orthorhombic Cr₂B₃ in Cmcm / GGA-PBEsol / conventional cell volume (Z = 4) 153.0 Å³ / volume per atom 7.650 Å³
monoclinic SrInClBr₂ in P2₁/m / r2SCAN meta-GGA / conventional cell volume 345.2 Å³ / number of formula units Z 2